First-principles data

When ScAm2NbO7 in Imma, orthorhombic is calculated with DFT (r2SCAN), the sizes of spin moments (with spin-orbit coupling, Am) is 5.20 μB and the net spin moment (with spin-orbit coupling) is 11.70 μB per formula unit.
We ran DFT (r2SCAN) on Zn2VN3 in Cmc21, orthorhombic and found that its largest Pockels coefficient is 6.97 pm/V, its largest n3r is 158 pm/V and its largest n3r over the permittivity along the field is 9.14 pm/V.
When Au2SiTe3 in Cmc21, orthorhombic is calculated with r2SCAN+rVV10, the formation energy is 0.04 eV per atom.
When Mg3Cu8Ge in R3m, rhombohedral is calculated with DFT (r2SCAN), the electrons per atom (filled shells, Cu 3d) is 9.8, the band centre from the Fermi level (filled shells, Cu 3d) is -3.11 eV, the electrons per atom (filled shells, Ge 4s) is 1.8, the band centre from the Fermi level (filled shells, Ge 4s) is -8.19 eV, the electrons per atom (filled shells, Ge 4p) is 3.6 and the band centre from the Fermi level (filled shells, Ge 4p) is -3.37 eV.
We ran DFT (r2SCAN) on LaZnIn2 in Cmcm, orthorhombic and found that its volume is 25.0 Å³ per atom.
We ran DFT (r2SCAN) on ordered NiGa0.75Al0.25 in P4/mmm, tetragonal and found that its interband ε2 (0.5 eV) is 7.3, its interband ε2 (0.75 eV) is 2.2, its interband ε2 (1 eV) is 1.8, its interband ε2 (1.25 eV) is 3.6, its interband ε2 (1.5 eV) is 4.4 and its interband ε2 (2 eV) is 8.3.
We ran r2SCAN+rVV10 on NH4In(HPO3)2 in P63mc, hexagonal and found that its field gradient Vzz (N) is -0.046 ×10²¹ V/m², its field gradient's asymmetry (N) is 0.00, its quadrupole coupling size (N) is 0.022 MHz, its highest NQR line (N) is 0.017 MHz, its field gradient Vzz (In) is 0.68 ×10²¹ V/m² and its field gradient's asymmetry (In) is 0.00.
When CsZnNpTe3 in Cmcm, orthorhombic is calculated with r2SCAN+rVV10 shifted to the HSE06 gap, the refractive index at 589 nm (along a) is 2.68, the refractive index at 589 nm (along b) is 2.56 and the refractive index at 589 nm (along c) is 2.92.
We ran r2SCAN with spin–orbit coupling on Ca3NbN3 in Cmcm, orthorhombic and found that its valence spin splitting is 0.00 meV, its valence spin splitting coefficient α is 0.00 eV Å, its conduction spin splitting is 0.00 meV and its conduction spin splitting coefficient α is 0.00 eV Å.
We ran r2SCAN+rVV10 on the CoPt (100) (P4/mmm)/bismuth selenide (0001) (R-3m) interface (remark: this method failed a lab check: work of separation) and found that its work of separation is 1.74 J/m².
We ran DFT (r2SCAN) on YSc2PuO8 in Cmmm and found that its nearest neighbours (Pu–O) is 1.97 Å, its nearest neighbours (Sc–O) is 2.01 Å and its nearest neighbours (Y–O) is 2.18 Å.
When Mn2B in I4/mcm, tetragonal (at 8 GPa) is calculated with DFT (r2SCAN), the lattice constant a is 4.986 Å, the lattice constant c is 4.039 Å, the density is 7.982 g/cm³, the mean distance to the nearest neighbour is 2.094 Å, the shortest distance from B to its first shell of neighbours is 2.019 Å and the longest distance from B to its first shell of neighbours is 2.132 Å. As measured, Mn2B (CuAl2 type, I4/mcm) at ambient pressure has a density of 7.2 g/cm³ (directly measured, not X-ray, direct density measurement). As measured, Mn2B (tetragonal, I4/mcm) at ambient pressure has a = 5.149, c = 4.209 Å.
When AcLuS3 in Cmcm, orthorhombic is calculated with DFT (PBEsol), the lowest optical phonon at the zone centre (negative if imaginary) is 53.60 cm⁻¹.
We ran r2SCAN with spin–orbit coupling on Co2Se in Cmcm and found that its orbital moments (spins along b, Se) is 0.006 μB.
We ran r2SCAN+rVV10 on GaCr2Te4 in Fd-3m and found that its elastic constant (C11) is 72.8 GPa, its elastic constant (C12) is 46.1 GPa and its elastic constant (C44) is 29.7 GPa.
When Rb2CuV2O4(PO4)2 in P21/c, monoclinic is calculated with r2SCAN+U, the electrons per atom (filled shells, Rb 4p) is 6.0, the band centre from the valence band top (filled shells, Rb 4p) is -8.24 eV, the electrons per atom (filled shells, Cu 3d) is 9.2, the band centre from the valence band top (filled shells, Cu 3d) is -3.27 eV, the electrons per atom (filled shells, V 3d) is 2.9 and the band centre from the valence band top (filled shells, V 3d) is -2.82 eV.